compound & symmetry & functional & result \\
\hline
Na2SrCdAs2 & Pmc21 & r2SCAN+rVV10 & electron effective mass along the a axis 0.082 m0; electron effective mass along c 0.094 m0; electron mass parallel to the b-axis 0.11 m0 \\
Fe₂CaO₄ & #59 & r2SCAN+U & electron effective mass along the a axis 0.92 m0; electron effective mass along c 6.4 m0 \\